Q: What does r²SCAN give for ErOsB4 (space group Pbam)?
A: The real part of the dielectric constant at a wavelength of 633 nm is 9.2 and the imaginary dielectric function ε_2(633 nm) is 11.

Q: What does r²SCAN+rVV10 give for Rb7H5Se (space group Cmcm)?
A: The atomic volume is 29.4 Å^3/atom.

Task: estimate the r²SCAN+rVV10 result for C15H17NO5S2 (space group P2_1).
Answer: hole effective mass at 2° from the a axis 27 m₀ and hole effective mass along the b axis 46 m₀

Q: What does r²SCAN+rVV10 give for Hf0.55Sc0.25Al0.2O0.71N0.71 glass (remark: a learned potential made the glass)?
A: The average Born effective charge of Al is 2.89 e, the average Born effective charge of Hf is 4.64 e, the average Born effective charge of N is -3.11 e, the average Born effective charge of O is -2.59 e and the average Born effective charge of Sc is 3.67 e.